DFT results

KCe2CuS5 [I4/mcm]
functional: r2SCAN meta-GGA
convex hull distance ΔE_hull: 69 meV/atom
atomisation energy per atom: 4.74 eV/atom
mass per unit volume: 4.49 g cm⁻³

C15H14BrN [Cc]
functional: r2SCAN+rVV10
convex hull distance ΔE_hull: 206 meV/atom
atomisation energy per atom: 5.00 eV/atom
mass per unit volume: 1.55 g cm⁻³

CuHBS3O12 [P-1]
functional: r2SCAN+U
convex hull distance ΔE_hull: 0.0 meV/atom
mass per unit volume: 2.91 g cm⁻³

OsAc2O6 [P2_1/c]
functional: r2SCAN meta-GGA
convex hull distance ΔE_hull: 6 meV/atom
atomisation energy per atom: 6.21 eV/atom
mass per unit volume: 8.59 g cm⁻³
ΔHf (incl. SOC): -2.635 eV/atom

ScCuSe2 [P3m1]
functional: r2SCAN meta-GGA
convex hull distance ΔE_hull: 12 meV/atom
atomisation energy per atom: 4.53 eV/atom
mass per unit volume: 5.29 g cm⁻³
lab value: ScCuSe2 (trigonal, P-3): density 5.39 g/cm³ (X-ray)

Ca5Si2Te2 [Cmce]
functional: r2SCAN+rVV10
convex hull distance ΔE_hull: 0.0 meV/atom
atomisation energy per atom: 4.06 eV/atom
mass per unit volume: 3.43 g cm⁻³
ΔHf (incl. SOC): -1.199 eV/atom

fresnoite-type V3Rb2O8
functional: r2SCAN+U
convex hull distance ΔE_hull: 0.0 meV/atom
mass per unit volume: 3.38 g cm⁻³

CsHIF [Cm]
functional: r2SCAN+rVV10
convex hull distance ΔE_hull: 5 meV/atom
atomisation energy per atom: 3.10 eV/atom
mass per unit volume: 3.87 g cm⁻³
ΔHf (incl. SOC): -1.728 eV/atom

BaV4O8 [C2/m]
functional: r2SCAN+U
convex hull distance ΔE_hull: 93 meV/atom
mass per unit volume: 4.11 g cm⁻³

ZnPbLi2O4 [P2/m]
functional: r2SCAN meta-GGA
convex hull distance ΔE_hull: 45 meV/atom
atomisation energy per atom: 3.90 eV/atom
mass per unit volume: 6.89 g cm⁻³
ΔHf (incl. SOC): -1.522 eV/atom

Pu2Na3SbSe6 [C2/m]
functional: r2SCAN+rVV10
convex hull distance ΔE_hull: 8 meV/atom
atomisation energy per atom: 3.90 eV/atom
mass per unit volume: 6.11 g cm⁻³
ΔHf (incl. SOC): -1.400 eV/atom

NpLiCsBr6 [P-31c]
functional: r2SCAN+rVV10
convex hull distance ΔE_hull: 55 meV/atom
atomisation energy per atom: 3.56 eV/atom
mass per unit volume: 4.07 g cm⁻³
ΔHf (incl. SOC): -1.759 eV/atom

Ba2Ca2Sb2S [I4/mmm]
functional: r2SCAN+rVV10
convex hull distance ΔE_hull: 0.0 meV/atom
atomisation energy per atom: 4.15 eV/atom
mass per unit volume: 4.28 g cm⁻³
ΔHf (incl. SOC): -1.641 eV/atom

CsRu(NH3)6(ClO4)2Cl2 [R-3]
functional: r2SCAN+rVV10
convex hull distance ΔE_hull: 403 meV/atom
atomisation energy per atom: 3.34 eV/atom
mass per unit volume: 2.44 g cm⁻³

SrGeO3 [Pm-3m]
functional: r2SCAN meta-GGA
convex hull distance ΔE_hull: 84 meV/atom
atomisation energy per atom: 5.28 eV/atom
mass per unit volume: 6.29 g cm⁻³
lab value: SrGeO3 (triclinic, P-1): density 4.47 g/cm³ (direct density measurement)

Cu2BiYO2Se2 [P4mm]
functional: r2SCAN meta-GGA
convex hull distance ΔE_hull: 60 meV/atom
atomisation energy per atom: 4.57 eV/atom
mass per unit volume: 7.59 g cm⁻³
ΔHf (incl. SOC): -1.399 eV/atom